Calculated properties

zinc-blende CuBr by vdW-DF3-opt2 => cell volume (Z = 4) 181.4 Å³
monoclinic TiSnSe$_4$ (C2/m, monoclinic) by PBE+D3(BJ) => cell volume (Z = 2) 278.1 Å³, volume per atom 23.17 Å³
tetragonal Li$_2$NiP$_2$ (P4/mbm, tetragonal) by r²SCAN => cell volume (Z = 2) 134.0 Å³, volume per atom 13.40 Å³
monoclinic ordered Sn$_{0.4}$Ge$_{0.6}$S$_{0.4}$Te$_{0.6}$ (Cm, monoclinic) by PET-MAD-S 1.6 (machine-learned potential) => cell volume (20 atoms) 545.7 Å³
hexagonal InN (P6$_3$/mmc, hexagonal) by GFN1-xTB (tight binding) => cell volume (Z = 2) 60.73 Å³
NdFeSi (P4/nmm) by PBE => cell volume 113.5 Å³, number of formula units Z 2, volume per atom 18.91 Å³
orthorhombic CaNi$_3$P$_6$ (Pmma, orthorhombic) by r²SCAN => cell volume (Z = 2) 314.6 Å³, volume per atom 15.73 Å³
Ni<sub>4</sub>DyAs<sub>2</sub> (P4<sub>2</sub>/mnm) by r²SCAN => cell volume 193.3 Å³, number of formula units Z 2
BaSnGePN5 (P212121) by r²SCAN+rVV10 => cell volume 520.2 Å³, number of formula units Z 4
orthorhombic GaB$_7$N$_4$P$_4$ (Pmm2, orthorhombic) by GFN1-xTB (tight binding) => cell volume 205.0 Å³, number of atoms in the cell 16, volume per atom 12.81 Å³
Li4SnS4 (I-4) by r²SCAN => cell volume (Z = 2) 383.8 Å³
VIr (I41/amd) by PBEsol => cell volume 107.9 Å³, number of atoms in the cell 8, volume per atom 13.49 Å³
hexagonal Al$_2$TeSe (P-6m2, hexagonal) by LDA+SOC => cell volume 214.5 Å³, number of formula units Z 2
tetragonal CoNi$_2$Zn (P4mm, tetragonal) by PBEsol => cell volume (4 atoms) 43.75 Å³
tetragonal AgCuSb (P4/nmm, tetragonal) by vdW-DF-cx => cell volume (6 atoms) 112.4 Å³, volume per atom 18.73 Å³
orthorhombic Ca$_2$PdCu$_2$ (Immm, orthorhombic) by r²SCAN => cell volume 200.4 Å³, number of formula units Z 2, volume per atom 20.04 Å³
orthorhombic Mn$_2$Fe$_3$ (Cmme, orthorhombic) by r²SCAN => cell volume (20 atoms) 254.4 Å³
monoclinic GaS (C2/m, monoclinic) by rVV10 => cell volume (Z = 12) 537.8 Å³, volume per atom 22.41 Å³
monoclinic In$_5$P$_3$Te$_3$ (Cm, monoclinic) by HSE06 => cell volume 663.3 Å³, number of formula units Z 2, volume per atom 30.15 Å³
trigonal ordered K$_{1.5}$Na$_{0.5}$Mo$_{0.5}$W$_{0.5}$O$_4$ (P3m1, trigonal) by PBEsol => cell volume 239.0 Å³, number of atoms in the cell 14
rhombohedral MgLu$_2$TiO$_6$ (R-3, rhombohedral) by PBEsol => cell volume (hexagonal axes, 30 atoms) 341.1 Å³, volume per atom 11.37 Å³
tetragonal NdCoGe$_3$ (I4mm, tetragonal) by r²SCAN => cell volume (10 atoms) 181.1 Å³
tetragonal NiGaGe (P4/nmm, tetragonal) by PET-OMat-S (machine-learned potential) => cell volume (Z = 2) 89.65 Å³, volume per atom 14.94 Å³
Ca3AsBr3 (Pm-3m, no. 221) by r²SCAN => cell volume 207.6 Å³, number of atoms in the cell 7, volume per atom 29.66 Å³